DFT results

With r²SCAN, we obtain for CaPt3 in R-3m a plasma energy of 3.62 eV, a root-mean-square Fermi velocity of 4.23 ×10⁵ m/s, a ρλ of 17.7 ×10⁻¹⁶ Ω m², a smallest intraband plasma frequency of 2.35 eV, a largest intraband plasma frequency of 4.11 eV and a ρλ along the most favorable axis of 14.1 ×10⁻¹⁶ Ω m².

Calculations on Sr6Sb2ON in Fm-3m with r²SCAN+rVV10 yield a plasma energy of 2.70 eV, a root-mean-square Fermi velocity of 5.91 ×10⁵ m/s and a ρλ of 40.6 ×10⁻¹⁶ Ω m².

Calculations on CaNiCuP2 in I-4m2 with r²SCAN yield a plasma energy of 4.30 eV, a root-mean-square Fermi velocity of 6.45 ×10⁵ m/s, a ρλ of 17.3 ×10⁻¹⁶ Ω m², a smallest intraband plasma frequency of 4.26 eV, a largest intraband plasma frequency of 4.37 eV and a ρλ along the most favorable axis of 16.1 ×10⁻¹⁶ Ω m².

With r²SCAN, we obtain for La2Cu4Sn3Ge in P-4m2 a plasma energy of 4.16 eV, a root-mean-square Fermi velocity of 6.23 ×10⁵ m/s, a ρλ of 18.9 ×10⁻¹⁶ Ω m², a smallest intraband plasma frequency of 3.58 eV, a largest intraband plasma frequency of 4.42 eV and a ρλ along the most favorable axis of 16.7 ×10⁻¹⁶ Ω m².

With r²SCAN, we obtain for AgAu6Ga in Amm2 a plasma energy of 6.54 eV, a root-mean-square Fermi velocity of 10.1 ×10⁵ m/s, a ρλ of 12.2 ×10⁻¹⁶ Ω m², a smallest intraband plasma frequency of 5.83 eV, a largest intraband plasma frequency of 7.47 eV and a ρλ along the most favorable axis of 9.84 ×10⁻¹⁶ Ω m².

Calculations on In3Ga2 in C2/c with r²SCAN yield a plasma energy of 6.48 eV, a root-mean-square Fermi velocity of 9.81 ×10⁵ m/s, a ρλ of 12.1 ×10⁻¹⁶ Ω m², a smallest intraband plasma frequency of 5.70 eV, a largest intraband plasma frequency of 7.63 eV and a ρλ along the most favorable axis of 9.54 ×10⁻¹⁶ Ω m².

Calculations on Y2HfRh3 in P-3m1 with r²SCAN yield a plasma energy of 4.81 eV, a root-mean-square Fermi velocity of 5.43 ×10⁵ m/s, a ρλ of 12.6 ×10⁻¹⁶ Ω m², a smallest intraband plasma frequency of 4.67 eV, a largest intraband plasma frequency of 4.87 eV and a ρλ along the most favorable axis of 12.2 ×10⁻¹⁶ Ω m².

With r²SCAN, we obtain for Sr3RhGe3 in Cmcm a plasma energy of 2.41 eV, a root-mean-square Fermi velocity of 3.23 ×10⁵ m/s, a ρλ of 28.4 ×10⁻¹⁶ Ω m², a smallest intraband plasma frequency of 1.03 eV, a largest intraband plasma frequency of 3.42 eV and a ρλ along the most favorable axis of 14.1 ×10⁻¹⁶ Ω m².

Calculations on Hf2Ir5GaB2 in P4/mbm with r²SCAN yield a plasma energy of 4.42 eV, a root-mean-square Fermi velocity of 5.83 ×10⁵ m/s, a ρλ of 16.0 ×10⁻¹⁶ Ω m², a smallest intraband plasma frequency of 1.98 eV, a largest intraband plasma frequency of 7.12 eV and a ρλ along the most favorable axis of 6.42 ×10⁻¹⁶ Ω m².

Calculations on FrPd2Sb in Pmmn with r²SCAN+rVV10 yield a plasma energy of 3.68 eV, a root-mean-square Fermi velocity of 5.86 ×10⁵ m/s, a ρλ of 27.1 ×10⁻¹⁶ Ω m², a smallest intraband plasma frequency of 0.83 eV, a largest intraband plasma frequency of 4.54 eV and a ρλ along the most favorable axis of 18.7 ×10⁻¹⁶ Ω m².

Calculations on Nd2InGe2 in P4/mbm with r²SCAN yield a plasma energy of 3.45 eV, a root-mean-square Fermi velocity of 5.27 ×10⁵ m/s, a ρλ of 22.5 ×10⁻¹⁶ Ω m², a smallest intraband plasma frequency of 3.08 eV, a largest intraband plasma frequency of 4.08 eV and a ρλ along the most favorable axis of 15.5 ×10⁻¹⁶ Ω m².

With r²SCAN, we obtain for Ta6NbIr in Cmmm a plasma energy of 5.51 eV, a root-mean-square Fermi velocity of 4.67 ×10⁵ m/s, a ρλ of 8.57 ×10⁻¹⁶ Ω m², a smallest intraband plasma frequency of 4.89 eV, a largest intraband plasma frequency of 6.33 eV and a ρλ along the most favorable axis of 6.73 ×10⁻¹⁶ Ω m².

Calculations on Hg2TlBr in Cmcm with r²SCAN+rVV10 yield a plasma energy of 2.00 eV, a root-mean-square Fermi velocity of 6.76 ×10⁵ m/s, a ρλ of 88.8 ×10⁻¹⁶ Ω m², a smallest intraband plasma frequency of 0.92 eV, a largest intraband plasma frequency of 2.37 eV and a ρλ along the most favorable axis of 65.3 ×10⁻¹⁶ Ω m².

With r²SCAN, we obtain for NiPdCuSb in F-43m a plasma energy of 6.56 eV, a root-mean-square Fermi velocity of 7.28 ×10⁵ m/s and a ρλ of 8.36 ×10⁻¹⁶ Ω m².

Calculations on YPt9Sn2 in P4/mmm with r²SCAN yield a plasma energy of 2.91 eV, a root-mean-square Fermi velocity of 3.40 ×10⁵ m/s, a ρλ of 21.5 ×10⁻¹⁶ Ω m², a smallest intraband plasma frequency of 2.73 eV, a largest intraband plasma frequency of 2.99 eV and a ρλ along the most favorable axis of 20.3 ×10⁻¹⁶ Ω m².

Calculations on V2AuAl in I4/mmm with r²SCAN yield a plasma energy of 4.07 eV, a root-mean-square Fermi velocity of 4.33 ×10⁵ m/s, a ρλ of 14.2 ×10⁻¹⁶ Ω m², a smallest intraband plasma frequency of 3.66 eV, a largest intraband plasma frequency of 4.26 eV and a ρλ along the most favorable axis of 12.5 ×10⁻¹⁶ Ω m².

Calculations on PdTi4S8 in R-3m with r²SCAN yield a plasma energy of 1.76 eV, a root-mean-square Fermi velocity of 2.41 ×10⁵ m/s, a ρλ of 41.8 ×10⁻¹⁶ Ω m², a smallest intraband plasma frequency of 1.42 eV, a largest intraband plasma frequency of 1.90 eV and a ρλ along the most favorable axis of 35.0 ×10⁻¹⁶ Ω m².

Calculations on CaSc4Pd5 in P4/mmm with r²SCAN yield a plasma energy of 5.14 eV, a root-mean-square Fermi velocity of 5.99 ×10⁵ m/s, a ρλ of 11.8 ×10⁻¹⁶ Ω m², a smallest intraband plasma frequency of 3.75 eV, a largest intraband plasma frequency of 5.71 eV and a ρλ along the most favorable axis of 9.81 ×10⁻¹⁶ Ω m².

With r²SCAN+rVV10, we obtain for LaIn2Sb in P4/mmm a plasma energy of 6.22 eV, a root-mean-square Fermi velocity of 8.76 ×10⁵ m/s, a ρλ of 11.7 ×10⁻¹⁶ Ω m², a smallest intraband plasma frequency of 5.99 eV, a largest intraband plasma frequency of 6.66 eV and a ρλ along the most favorable axis of 10.5 ×10⁻¹⁶ Ω m².

Calculations on Fe2Pt in P6_3/mmc with r²SCAN yield a plasma energy of 4.62 eV, a root-mean-square Fermi velocity of 4.62 ×10⁵ m/s, a ρλ of 14.2 ×10⁻¹⁶ Ω m², a smallest intraband plasma frequency of 4.60 eV, a largest intraband plasma frequency of 4.64 eV and a ρλ along the most favorable axis of 12.8 ×10⁻¹⁶ Ω m².

With r²SCAN, we obtain for PdAg7 in Fm-3m a plasma energy of 6.81 eV, a root-mean-square Fermi velocity of 12.2 ×10⁵ m/s and a ρλ of 14.1 ×10⁻¹⁶ Ω m².

With r²SCAN, we obtain for NiIr3B3 in R-3 a plasma energy of 2.17 eV, a root-mean-square Fermi velocity of 2.18 ×10⁵ m/s, a ρλ of 27.6 ×10⁻¹⁶ Ω m², a smallest intraband plasma frequency of 2.10 eV, a largest intraband plasma frequency of 2.20 eV and a ρλ along the most favorable axis of 26.8 ×10⁻¹⁶ Ω m².

Calculations on Zr4Ni3Pt in Pmm2 with r²SCAN yield a plasma energy of 3.50 eV, a root-mean-square Fermi velocity of 4.14 ×10⁵ m/s, a ρλ of 17.4 ×10⁻¹⁶ Ω m², a smallest intraband plasma frequency of 3.11 eV, a largest intraband plasma frequency of 4.14 eV and a ρλ along the most favorable axis of 12.4 ×10⁻¹⁶ Ω m².

Calculations on Ca2Pt7ZnP3 in I-4m2 with r²SCAN yield a plasma energy of 2.41 eV, a root-mean-square Fermi velocity of 3.57 ×10⁵ m/s, a ρλ of 33.3 ×10⁻¹⁶ Ω m², a smallest intraband plasma frequency of 1.23 eV, a largest intraband plasma frequency of 2.82 eV and a ρλ along the most favorable axis of 24.8 ×10⁻¹⁶ Ω m².

With r²SCAN, we obtain for NbV2Ru in Fm-3m a plasma energy of 6.06 eV, a root-mean-square Fermi velocity of 6.27 ×10⁵ m/s and a ρλ of 8.87 ×10⁻¹⁶ Ω m².

Calculations on BaMnCoAs2 in I-4m2 with r²SCAN yield a plasma energy of 0.88 eV, a root-mean-square Fermi velocity of 2.17 ×10⁵ m/s, a ρλ of 156 ×10⁻¹⁶ Ω m², a smallest intraband plasma frequency of 0.83 eV, a largest intraband plasma frequency of 0.98 eV and a ρλ along the most favorable axis of 148 ×10⁻¹⁶ Ω m².

Calculations on ScAu4 in I4/m with r²SCAN yield a plasma energy of 4.70 eV, a root-mean-square Fermi velocity of 7.19 ×10⁵ m/s, a ρλ of 16.9 ×10⁻¹⁶ Ω m², a smallest intraband plasma frequency of 4.59 eV, a largest intraband plasma frequency of 4.75 eV and a ρλ along the most favorable axis of 16.9 ×10⁻¹⁶ Ω m².

Calculations on LaPt2Al3 in P6/mmm with r²SCAN yield a plasma energy of 5.58 eV, a root-mean-square Fermi velocity of 6.76 ×10⁵ m/s, a ρλ of 12.0 ×10⁻¹⁶ Ω m², a smallest intraband plasma frequency of 5.49 eV, a largest intraband plasma frequency of 5.75 eV and a ρλ along the most favorable axis of 11.5 ×10⁻¹⁶ Ω m².

Calculations on Zr2Rh3Al9 in C2/c with r²SCAN yield a plasma energy of 0.94 eV, a root-mean-square Fermi velocity of 2.01 ×10⁵ m/s, a ρλ of 130 ×10⁻¹⁶ Ω m², a smallest intraband plasma frequency of 0.90 eV, a largest intraband plasma frequency of 0.99 eV and a ρλ along the most favorable axis of 119 ×10⁻¹⁶ Ω m².

Calculations on V3Cr2Ga2 in C2/m with r²SCAN yield a plasma energy of 1.85 eV, a root-mean-square Fermi velocity of 1.65 ×10⁵ m/s, a ρλ of 26.5 ×10⁻¹⁶ Ω m², a smallest intraband plasma frequency of 1.17 eV, a largest intraband plasma frequency of 2.42 eV and a ρλ along the most favorable axis of 16.0 ×10⁻¹⁶ Ω m².

Calculations on HfNi2Si3 in I4/mmm with r²SCAN yield a plasma energy of 3.80 eV, a root-mean-square Fermi velocity of 5.12 ×10⁵ m/s, a ρλ of 18.7 ×10⁻¹⁶ Ω m², a smallest intraband plasma frequency of 2.40 eV, a largest intraband plasma frequency of 4.34 eV and a ρλ along the most favorable axis of 14.3 ×10⁻¹⁶ Ω m².

Calculations on Dy3Al2 in P4_2/mnm with r²SCAN yield a plasma energy of 1.16 eV, a root-mean-square Fermi velocity of 1.45 ×10⁵ m/s, a ρλ of 58.1 ×10⁻¹⁶ Ω m², a smallest intraband plasma frequency of 1.12 eV, a largest intraband plasma frequency of 1.24 eV and a ρλ along the most favorable axis of 54.8 ×10⁻¹⁶ Ω m².